orthorhombic La2CuGaSe5 (Cmc2_1, no. 36), nitrogen-for-selenium substitution, 4a site (0, 0.29, 0.03), most favorable growth conditions for the defect | r2SCAN+rVV10 with HSE06 band edges | formation energy at the VBM for charge state +2 3.04 eV | formation energy at the VBM for charge state +1 2.72 eV | formation energy at the VBM for charge state 0 2.40 eV | formation energy at the VBM for charge state -1 3.02 eV